{"compound": "BC₃Lu₃O₁₂", "space_group": "R32, no. 155", "method": "r²SCAN", "volume of the unit cell (hexagonal axes) [Å³]": 748.4, "number of formula units Z": 3}
{"compound": "AlBaLa₃MgO₈", "space_group": "Amm2, no. 38", "method": "HSE", "unit cell volume [Å³]": 378.3, "number of atoms in the cell": 28}